Computed values

formula, symmetry, method, result
Zr2GeSiO8, R3m, MACE-MPA-0+D3(BJ) (machine-learned potential), "cell volume V (hexagonal axes, 36 atoms) 904.0 Å³; volume per atom 25.11 Å³"
Li2KCs2I5, "C2/m, No. 12", r2SCAN meta-GGA, volume of the conventional unit cell 1671 Å³; number of atoms in the cell 40